* Th3Sb4 (I-43d): r2SCAN+rVV10 calculated minimum direct band gap with spin-orbit coupling 0.42 eV